DFT results

Crystal, Symmetry, Functional, Volume of the unit cell [Å³], Number of atoms in the cell
Sr9Y2O12, #164, r2SCAN+rVV10, 745.7, 46